First-principles data

- Al₂BeO₄ (space group Pnma): G0W0 from r2SCAN computed minimum direct gap minus fundamental gap from G0W0, excluding exciton binding 0.00 eV
- In2AlN3 (space group Cmc21): G0W0 from r2SCAN computed minimum direct gap minus fundamental gap from G0W0, excluding exciton binding 0.00 eV
- KLaTiO4 (space group P4/nmm): G0W0 from r2SCAN computed minimum direct gap minus fundamental gap from G0W0, excluding exciton binding 0.13 eV